r²SCAN+rVV10 run on NaAgSrBr4 (space group Imma) finished: energy above hull = 58 meV/atom, cohesive energy = 3.36 eV/atom, density = 4.06 g/cm³
r²SCAN+rVV10 run on RbKGeS₃ (space group C2/m, no. 12) finished: energy above hull = 0.0 meV/atom, cohesive energy = 3.63 eV/atom, density = 2.84 g/cm³
r²SCAN+rVV10 run on C₁₁H₁₂N₂O (space group P2₁, no. 4) finished: energy above hull = 197 meV/atom, cohesive energy = 4.91 eV/atom, density = 1.38 g/cm³
DFT-r2SCAN run on Cu6GeMoS8 (space group P63mc) finished: energy above hull = 0.0 meV/atom, cohesive energy = 4.03 eV/atom, density = 4.45 g/cm³
r²SCAN+rVV10 run on CsCaErCl₆ (space group P312, no. 149) (remark: 4f levels left out) finished: energy above hull = 34 meV/atom, density = 2.92 g/cm³
DFT-r2SCAN run on In₂IrO₆ (space group Pnnm, no. 58) finished: energy above hull = 86 meV/atom, cohesive energy = 4.48 eV/atom, density = 7.21 g/cm³, formation energy with spin-orbit coupling = -1.270 eV/atom
DFT-r2SCAN run on CaAg₂GaF₈ (space group P2/m, no. 10) finished: energy above hull = 55 meV/atom, cohesive energy = 3.99 eV/atom, density = 4.58 g/cm³
DFT-r2SCAN run on NaCuPaSe₃ (space group Cmcm, no. 63) finished: energy above hull = 0.0 meV/atom, cohesive energy = 4.45 eV/atom, density = 6.19 g/cm³, formation energy with spin-orbit coupling = -1.287 eV/atom
r²SCAN+rVV10 run on Na4Sc3UTe8 (space group R-3m) finished: energy above hull = 14 meV/atom, cohesive energy = 4.03 eV/atom, density = 5.21 g/cm³, formation energy with spin-orbit coupling = -1.318 eV/atom
r²SCAN+rVV10 run on C₁₂H₁₂Br₂CdN₂O₂ (space group P-1, no. 2) finished: energy above hull = 217 meV/atom, cohesive energy = 4.75 eV/atom, density = 2.59 g/cm³
r²SCAN+rVV10 run on Ba5Se4S (space group Immm) finished: energy above hull = 4 meV/atom, cohesive energy = 4.90 eV/atom, density = 4.86 g/cm³
DFT-r2SCAN run on RbNa₂AsO₄ (space group I-42m, no. 121) finished: energy above hull = 1 meV/atom, cohesive energy = 4.01 eV/atom, density = 3.60 g/cm³
r²SCAN+rVV10 run on TlSc2I6 (space group C2/m) finished: energy above hull = 70 meV/atom, cohesive energy = 3.37 eV/atom, density = 4.85 g/cm³, formation energy with spin-orbit coupling = -1.174 eV/atom
r²SCAN+U+rVV10 run on K₂CaVCl₆ (space group Fm-3m, no. 225) finished: energy above hull = 47 meV/atom, density = 2.37 g/cm³
r²SCAN+rVV10 run on TlThTe2Br (space group P21/m) finished: energy above hull = 45 meV/atom, cohesive energy = 4.26 eV/atom, density = 6.60 g/cm³, formation energy with spin-orbit coupling = -1.188 eV/atom
r²SCAN+U run on Ca₅VO₆ (space group C2/m, no. 12) finished: energy above hull = 28 meV/atom, density = 3.68 g/cm³
r²SCAN+rVV10 run on RbAg₂As₃Se₆ (space group P2₁/c, no. 14) finished: energy above hull = 0.0 meV/atom, cohesive energy = 3.06 eV/atom, density = 5.13 g/cm³
DFT-r2SCAN run on Cu₂HfTe₂Se (space group C2/m, no. 12) finished: energy above hull = 66 meV/atom, cohesive energy = 4.16 eV/atom, density = 7.61 g/cm³, formation energy with spin-orbit coupling = -0.615 eV/atom
r²SCAN+rVV10 run on Rb4GeS4 (space group P42/nmc) finished: energy above hull = 19 meV/atom, cohesive energy = 3.42 eV/atom, density = 3.15 g/cm³
r²SCAN+rVV10 run on C7H5N3OS (space group P21/c) finished: energy above hull = 277 meV/atom, cohesive energy = 5.09 eV/atom, density = 1.61 g/cm³
DFT-r2SCAN run on LiLa₃B₂O₈ (space group P-3m1, no. 164) finished: energy above hull = 12 meV/atom, cohesive energy = 6.73 eV/atom, density = 6.16 g/cm³
r²SCAN+rVV10 run on GdIrI₆ (space group C2, no. 5) finished: energy above hull = 61 meV/atom, cohesive energy = 3.41 eV/atom, density = 6.13 g/cm³, formation energy with spin-orbit coupling = -0.813 eV/atom
DFT-r2SCAN run on GdTa₃O₉ (space group C2/m, no. 12) finished: energy above hull = 14 meV/atom, cohesive energy = 7.39 eV/atom, density = 9.20 g/cm³, formation energy with spin-orbit coupling = -3.276 eV/atom
DFT-r2SCAN run on CuAlSnSe₄ (space group Imma, no. 74) finished: energy above hull = 17 meV/atom, cohesive energy = 3.58 eV/atom, density = 5.58 g/cm³, formation energy with spin-orbit coupling = -0.593 eV/atom